Simulation summary

| formula | symmetry | functional | result |
|---|---|---|---|
| Rh-In-Sn compound Rh2InSn | I4/mmm, no. 139 | r2SCAN | main component Vzz of the EFG tensor at Sn -5.17 ×10²¹ V/m²; EFG asymmetry parameter η at the Sn site 0.00 |
| gadolinium bismuth tin oxide Gd3BiSn4O14 | R-3m, no. 166 | r2SCAN | E above hull 4 meV atom⁻¹; cohesive energy Ec 5.56 eV atom⁻¹; mass density 7.88 g/cm^3; formation energy with SOC -2.478 eV atom⁻¹ |
| MgP4O11 | Cmce, no. 64 | r2SCAN | main component Vzz of the EFG tensor at Mg -0.185 ×10²¹ V/m²; EFG asymmetry parameter η at the Mg site 0.45; Mg quadrupolar coupling magnitude 0.889 MHz; highest nuclear quadrupole resonance frequency of magnesium 0.257 MHz |
| Sc-Rh-Pd compound Sc2Rh3Pd3 | Pmmm, no. 47 | r2SCAN | formation enthalpy -0.69 eV atom⁻¹ |